DFT-LDA predicts that RuCu (P-6m2) has a cell volume (2 atoms) of 24.61 Å³ and a volume per atom of 12.31 Å³.
SOGGA gives the Sc-Hf-Cu compound ScHfCu$_4$ (P4/mmm) a unit cell volume of 86.83 Å³, a number of formula units Z of 1 and a volume per atom of 14.47 Å³.
SCC-DFTB (tight binding) predicts that silicon-III has a unit cell volume (16 atoms) of 296.3 Å³.
r2SCAN+D4 predicts that CdBiO$_2$Cl (P2$_1$/m) has a conventional cell volume (Z = 2) of 186.8 Å³ and a volume per atom of 18.68 Å³.